Calculated properties

Calculations on TaV5N3 (Cm) with r²SCAN yield a unit-cell volume of 195.6 Å³ and a number of formula units Z of 2.
Calculations on monoclinic PtCo3GeSi3 (Pm) with PET-OMat-S (machine-learned potential) yield a unit-cell volume of 104.4 Å³, a number of atoms in the cell of 8 and a volume per atom of 13.05 Å³.